Computed values

Compound, Space group, System, Theory, Solution enthalpy ΔH_sol of antimony [eV], E_sol(Sb) at the solubility limit [eV], Lattice volume change per dissolved antimony atom [Å3]
Ti5MoN6, C2/m, dilute Sb solute, DFT-r2SCAN, 4.98, 4.98, 8.0